DFT results

With phonons alone in r2SCAN, at 300 K, we obtain for Ca7YPd8 in Pm-3m (spin-orbit: if heavy) a phonon-limited electrical resistivity at 300 K (r2SCAN, including any spin-orbit correction) of 8.22 μΩ cm and a r2SCAN electron mean free path at 300 K, including any spin-orbit correction of 28.5 nm.